[r²SCAN with spin–orbit coupling] Cs₂LiVF₆ in C2/m, monoclinic: V orbital magnetic moment (spin quantization axis along b) = -0.037 μB
[r²SCAN with spin–orbit coupling] ScHfFeRu in P4mm, tetragonal: Fe orbital magnetic moment (spin quantization axis along c) = 0.083 μB, orbital magnetic moment of iron with spins along the a axis = 0.059 μB
[r²SCAN with spin–orbit coupling] Fe₂HfSb in P6₃/mmc, hexagonal: Fe orbital magnetic moment (spin quantization axis along c) = 0.066 μB, Hf orbital magnetic moment (spin quantization axis along c) = -0.008 μB, μ_orb of Fe (spins ∥ [120]) = 0.069 μB
[r²SCAN with spin–orbit coupling] chromium orthovanadate (CrVO₄) in Imma, orthorhombic: Cr orbital magnetic moment (spin quantization axis along b) = -0.030 μB, Cr orbital magnetic moment (spin quantization axis along c) = -0.026 μB
[r²SCAN with spin–orbit coupling] CoNiZnAl in P4mm: Ni orbital magnetic moment (spin quantization axis along c) = 0.002 μB, orbital magnetic moment of nickel with spins along the a axis = 0.010 μB
[r²SCAN with spin–orbit coupling] Cs3PtO4 in I4/mmm: orbital magnetic moment of oxygen with spins along the a axis = 0.002 μB
[r²SCAN with spin–orbit coupling] Ca₂CrTaO₆ in P2₁/c, monoclinic: Cr orbital magnetic moment (spin quantization axis along b) = -0.034 μB
[r²SCAN with spin–orbit coupling] ScZr2Co in P4mm: Sc orbital magnetic moment (spin quantization axis along c) = -0.003 μB, Co orbital magnetic moment (spin quantization axis along c) = 0.047 μB, orbital magnetic moment of cobalt with spins along the a axis = 0.050 μB
[r²SCAN with spin–orbit coupling] VFeRu₂ in Fm3̄m, cubic: orbital magnetic moment of vanadium with spins along the a axis = 0.006 μB, orbital magnetic moment of iron with spins along the a axis = 0.051 μB, orbital magnetic moment of ruthenium with spins along the a axis = 0.020 μB
[r²SCAN with spin–orbit coupling] BaLaMnSe₃ in Cmcm, orthorhombic: La orbital magnetic moment (spin quantization axis along b) = -0.010 μB
[r²SCAN with spin–orbit coupling] LaMgMnSi2 in I-4m2: La orbital magnetic moment (spin quantization axis along c) = -0.001 μB
[r²SCAN with spin–orbit coupling] Zr₂Co₃Ni in R3̄m, rhombohedral: Co orbital magnetic moment (spin quantization axis along c) = 0.061 μB, Ni orbital magnetic moment (spin quantization axis along c) = 0.008 μB, orbital magnetic moment of cobalt with spins along the a axis = 0.071 μB
[r²SCAN with spin–orbit coupling] NbFe₆P₄ in P6̄m2, hexagonal: orbital magnetic moment of niobium with spins along the a axis = -0.002 μB
[r²SCAN with spin–orbit coupling] Ni₂RhGa in P4/mmm, tetragonal: Ni orbital magnetic moment (spin quantization axis along c) = 0.034 μB, Rh orbital magnetic moment (spin quantization axis along c) = 0.019 μB, orbital magnetic moment of nickel with spins along the a axis = 0.037 μB
[r²SCAN with spin–orbit coupling] CrNi₅Pt₆ in Immm, orthorhombic: orbital magnetic moment of chromium with spins along the a axis = 0.087 μB, Cr orbital magnetic moment (spin quantization axis along c) = 0.084 μB
[r²SCAN with spin–orbit coupling] RbFe2S3 in Cmcm: orbital moment μ_L of Fe for spins parallel to [0.02 1 0] = 0.032 μB, Fe orbital magnetic moment (spin quantization axis along c) = 0.038 μB
[r²SCAN with spin–orbit coupling] CoNi₁₄Zn in Amm2, orthorhombic: Co orbital magnetic moment (spin quantization axis along c) = 0.085 μB
[r²SCAN with spin–orbit coupling] Co₂FePdSe₆ in R3, rhombohedral: Fe orbital magnetic moment (spin quantization axis along c) = 0.079 μB, orbital magnetic moment of iron with spins along the a axis = 0.061 μB
[r²SCAN with spin–orbit coupling] WCoNi₄ in C2/m, monoclinic: orbital moment μ_L of Co for spins parallel to [1 0 −0.72] = 0.088 μB, Co orbital magnetic moment (spin quantization axis along b) = 0.083 μB
[r²SCAN with spin–orbit coupling] Fe₂CoInN in P4/mmm, tetragonal: orbital magnetic moment of nitrogen with spins along the a axis = 0.004 μB
[r²SCAN with spin–orbit coupling] Cs₄CrS₄ in P4₂/nmc, tetragonal: Cr orbital magnetic moment (spin quantization axis along c) = -0.024 μB, orbital magnetic moment of chromium with spins along the a axis = -0.028 μB
[r²SCAN with spin–orbit coupling] VNi₂Pt₈ in C2/m, monoclinic: V orbital magnetic moment (spin quantization axis along b) = 0.062 μB
[r²SCAN with spin–orbit coupling] Fe₂CoAl in Pmmm, orthorhombic: Co orbital magnetic moment (spin quantization axis along b) = 0.070 μB, Co orbital magnetic moment (spin quantization axis along c) = 0.055 μB
[r²SCAN with spin–orbit coupling] NbVNiRh in Pmmm, orthorhombic: orbital magnetic moment of vanadium with spins along the a axis = -0.008 μB, V orbital magnetic moment (spin quantization axis along b) = -0.015 μB
[r²SCAN with spin–orbit coupling] LaFeC₂ in Cc, monoclinic: Fe orbital magnetic moment (spin quantization axis along b) = 0.035 μB
[r²SCAN with spin–orbit coupling] VPt₆Sb in P4/mmm, tetragonal: V orbital magnetic moment (spin quantization axis along c) = 0.042 μB, orbital magnetic moment of vanadium with spins along the a axis = 0.059 μB
[r²SCAN with spin–orbit coupling] Li₄CrSnO₆ in C2, monoclinic: Cr orbital magnetic moment (spin quantization axis along b) = -0.039 μB
[r²SCAN with spin–orbit coupling] V₂Ni₉As in P4/mmm, tetragonal: V orbital magnetic moment (spin quantization axis along c) = -0.007 μB, orbital magnetic moment of vanadium with spins along the a axis = -0.003 μB
[r²SCAN with spin–orbit coupling] Co₂VGe in Fm3̄m, cubic: orbital magnetic moment of cobalt with spins along the a axis = 0.026 μB, orbital magnetic moment of vanadium with spins along the a axis = 0.002 μB
[r²SCAN with spin–orbit coupling] Li₆CuCl₈ in I4/mmm, tetragonal: Cu orbital magnetic moment (spin quantization axis along c) = 0.075 μB, μ_orb of Cu (spins ∥ [1 1̄ 0]) = 0.027 μB
[r²SCAN with spin–orbit coupling] Ta₃MnFe₂ in Cmmm, orthorhombic: Mn orbital magnetic moment (spin quantization axis along c) = -0.007 μB, Mn orbital magnetic moment (spin quantization axis along b) = -0.010 μB
[r²SCAN with spin–orbit coupling] FeCoZn in I4mm: Co orbital magnetic moment (spin quantization axis along c) = 0.062 μB, orbital magnetic moment of cobalt with spins along the a axis = 0.064 μB